Simulation summary

1. SrRuO3 (I4/mcm), Zr substituting for Sr, 1 in 8: PBEsol+DMFT largest screened d-shell local moment in the paramagnetic phase 1.048 Bohr magnetons, maximum short-time (τ = 0) d-shell moment 1.741 Bohr magnetons
2. Au3Zn2Al (Cmmm), at 10 GPa: HSE06 hybrid DFT minimum optical phonon frequency ω_min at the Γ point (imaginary modes negative) 22.80 cm⁻¹